r²SCAN shifted to the HSE06 gap gives barium zirconium tungsten nitride (BaZrWN4) in P21/m a refractive index at 589 nm for light polarized along b of 2.52, a refractive index n for 589 nm light polarised almost normal to the a–b plane of 2.53 and a n(589 nm) at 4° from the a axis of 2.71.
r²SCAN shifted to the HSE06 gap predicts that BaO5TeZn in C2/c has a refractive index at 589 nm at 22° to the c axis of 1.89, a refractive index at 589 nm for light polarized along b of 1.94 and a n(589 nm) at 44° from the a axis of 1.95.